Formula & Symmetry & Method & Result \\
\hline
Rb3PbNp2O9 & P-3m1 & DFT (r2SCAN) & cell volume 241.8 Å³; number of formula units Z 1 \\
LaCu3O4 & Pm-3n & MACE-MPA-0 (machine-learned potential) & cell volume (Z = 2) 195.5 Å³; volume per atom 12.22 Å³ \\
Pb4SSe2Te & C2/m & GFN1-xTB (tight binding) & cell volume 416.4 Å³; number of formula units Z 2; volume per atom 26.02 Å³ \\
RuRhCo6 & Pmm2 & DFT (PBEsol) & cell volume (Z = 1) 89.94 Å³ \\
Nb5IrB4 & Pmmn & DFT (r2SCAN) & cell volume (Z = 2) 247.4 Å³ \\
CsSiCl3 & R3m & DFT (r2SCAN) & cell volume (hexagonal axes, Z = 3) 495.5 Å³ \\
ZrMoO4 & P2/c & r2SCAN+rVV10 & cell volume (12 atoms) 142.8 Å³; volume per atom 11.90 Å³ \\
Ta4Si3 & I-43d & DFT (r2SCAN) & cell volume 451.9 Å³; number of formula units Z 4 \\